formula	space group	functional	result
KBiS2	P4/mmm	SevenNet-0 (machine-learned potential)	volume of the conventional unit cell 105.3 Å³; number of atoms in the cell 4
Ti5Ga3	Cmmm, No. 65	rMS-RPBEl	volume of the conventional unit cell 256.7 Å³; number of formula units Z 2